| formula | symmetry | case | functional | remark | result |
|---|---|---|---|---|---|
| trigonal TiTeSe | No. 156 | - | r2SCAN+rVV10 | - | B0 33 GPa |
| TiMnPt6 | P63/mmc | - | r2SCAN meta-GGA | - | net magnetization 0.00 μB per atom |
| hexagonal germania | - | aluminum-for-germanium substitution (Al(Ge)) | HSE06 hybrid DFT | shallow levels aren't counted | highest stable q 1 e; minimum stable charge -1 e |
| tetragonal Sr5CaZn4 | No. 123 | - | r2SCAN meta-GGA | - | DOS at EF 0.77 per eV per atom |
| AgCoCl3 | - | two-dimensional crystal | DFT (PBEsol) | - | ionization potential 5.89 eV |
| monoclinic ZnCoSi2O6 | No. 15 | - | HSE06 hybrid DFT | the magnetic order is undecided | net magnetization 0.00 μB per atom |
| trigonal FrFe(SO4)2 | No. 147 | - | HSE06 hybrid DFT | - | magnitude of the largest Fe magnetic moment within atomic spheres 4.12 μB |
| rhombohedral HgGa4P4Se | No. 160 | phosphorus vacancy (V(P)), site 3a at 0 0 0.05 | r2SCAN with HSE06 band edges | further charges may be stable | transition level ε(+1/0) measured from the VBM 0.41 eV; transition level ε(+1/0) measured down from the CBM 1.22 eV; transition level ε(0/-1) measured from the VBM 0.99 eV; transition level ε(0/-1) measured down from the CBM 0.64 eV; transition level ε(-1/-2) measured from the VBM 1.45 eV; transition level ε(-1/-2) measured down from the CBM 0.18 eV |
| cubic K6RaBr8 | No. 225 | - | r2SCAN+rVV10 | - | me* 0.39 m_e |
| Be-for-Al or Be-for-Ga substitution at the heterointerface of Al0.5Ga0.5As on (001)-oriented GaAs | - | 1.56×10¹⁴ per cm² | r2SCAN meta-GGA | - | segregation energy from bulk GaAs 0.03 eV; segregation energy from bulk Al0.5Ga0.5As -0.16 eV; dopant energy in bulk Al0.5Ga0.5As relative to bulk GaAs 0.19 eV |
| orthorhombic Ti4Mn3Ga | No. 47 | - | r2SCAN meta-GGA | - | magnetic Curie temperature 1060 K; mean-field ordering temperature 1280 K; Weiss temperature 1260 K |
| monoclinic cesium uranyl bromide (Cs2UO2Br4) | No. 12 | - | TPSSh | - | computed band gap Eg 2.83 eV |
| double perovskite Ba2TmSbO6 | - | - | r2SCAN meta-GGA | - | E_f -3.00 eV per atom |
| wurtzite boron nitride | - | - | r2SCAN meta-GGA | - | conduction-band Fröhlich electron–phonon coupling constant 0.465; Eb (electron polaron) 75 meV; e⁻ polaron eff. mass 0.45 m_e; hole Fröhlich coupling constant 0.662; hole polaron stabilization energy 107 meV; h⁺ polaron eff. mass 1.0 m_e |
| Mn3NiRh12 | P4/mmm | - | r2SCAN meta-GGA | - | computed band gap Eg 0.00 eV |
| rhombohedral SrCa2Pd6Pt3 | No. 166 | - | r2SCAN meta-GGA | - | DOS at EF 0.69 per eV per atom |
| monoclinic Rb2GeS3 | No. 12 | chlorine-for-sulfur substitution (Cl(S)), site 4i at 0.39 0 0.59 | r2SCAN+rVV10 with HSE06 band edges | - | ZPL energy for hole capture by the 0 charge state 2.08 eV; reorganization energy for hole capture by the q = 0 defect 1.27 eV; mean energy of the phonons coupled to hole capture by a centre of charge 0 27 meV; lower limit of the Huang-Rhys parameter for hole capture at q = 0 46.7; classical activation energy for non-radiative capture of a hole by the defect with charge 0 0.13 eV; peak emission energy Eem for hole capture at charge 0 (if radiative) 0.81 eV |
| Y2Ni2Cu3 | C2/m | (100) surface, 4.4 Å film | DFT (PBEsol) | - | surface energy per unit area 1.21 J m-2 |
| tetragonal La2RhPdB2N2 | No. 115 | - | DFT (PBEsol) | doubtful: it relaxed to a cell whose proportions differ from the given one's by over 8% | N(E) within ~0.4 eV of EF 0.305 states/eV per atom |
| Ag3Sc3TiS8 | R-3m | - | HSE06 hybrid DFT | - | computed band gap Eg 1.64 eV |
| orthorhombic CaY5Ag6 | No. 65 | - | r2SCAN meta-GGA | - | principal component of the electric field gradient at the calcium site -0.20 ×10²¹ V/m²; Ca-site field-gradient asymmetry parameter 0.81; size of the Ca NMR quadrupolar coupling CQ 0.202 MHz; highest ν_NQR(Ca) 0.040 MHz |
| tetragonal SrAgBiF6 | No. 102 | - | r2SCAN meta-GGA | - | principal component of the electric field gradient at the bismuth site 11.6 ×10²¹ V/m²; Bi-site field-gradient asymmetry parameter 0.60; size of the Bi NMR quadrupolar coupling CQ 118 MHz; highest ν_NQR(Bi) 19.1 MHz |
| Y2AsI2 | P-3m1 | - | r2SCAN+rVV10 | - | E_f -1.73 eV per atom |
| monoclinic Na5AgSi2S7 | No. 15 | - | r2SCAN meta-GGA | - | principal component of the electric field gradient at the silver site 8.99 ×10²¹ V/m²; Ag-site field-gradient asymmetry parameter 0.12; principal component of the electric field gradient at the silicon site 2.19 ×10²¹ V/m²; Si-site field-gradient asymmetry parameter 0.10 |
| tetragonal Sr2PtCu3Ge4 | No. 115 | - | r2SCAN meta-GGA | - | optical absorption per unit volume of a small spherical particle in water between 400 and 700 nm 30 μm²/μm³; optical absorption per unit volume of a small spherical particle in water between 700 and 1350 nm 4.5 μm²/μm³ |
| P63/mcm Ti5Si3(10-10) on Pca21 ZrO2(110) | - | - | r2SCAN+rVV10 with HSE06 band edges | this method failed a lab check: a barrier's change between two metals on one substrate | Ec − EF at the interface 0.875 eV; EF − Ev at the interface 4.63 eV |
| hexagonal thulium orthoferrite (TmFeO3) | No. 185 | - | r2SCAN+U and PBEsol+U | - | strongest IR peak position 321 1/cm; highest infrared intensity among the vibrational modes 1753 km/mol; total intensity of the IR-active modes 4172 km/mol; maximum polar LO phonon wavenumber 687 1/cm |
| trigonal tin(II) bromide iodide (SnIBr) | No. 156 | - | r2SCAN+SOC | - | valence-band spin-splitting energy 41 meV; k-linear spin-splitting coefficient of the valence band 0.36 eV Å; conduction band spin-splitting energy 18 meV; coefficient α of the linear-in-k spin splitting in the conduction band 0.53 eV Å |
| orthorhombic Au2SnSb | No. 47 | - | r2SCAN meta-GGA | - | E_f -0.06 eV per atom |
| orthorhombic magnesium diselenite (MgSe2O5) | No. 60 | promethium-for-magnesium substitution (Pm(Mg)) | r2SCAN with HSE06 band edges | further charges may be stable; 4f levels left out | transition level ε(+1/-1) measured from the VBM 2.96 eV; transition level ε(+1/-1) measured down from the CBM 1.43 eV |
| tetragonal Sr2RhPtN | No. 123 | - | r2SCAN meta-GGA | - | E_f -0.69 eV per atom |
| ZnAl2Te3Se | P1 | - | r2SCAN+rVV10 | - | E_hull 13 meV atom⁻¹; cohesive energy of the solid 3.41 eV per atom; mass density 4.79 g/cc; E_form (SOC) -0.637 eV per atom |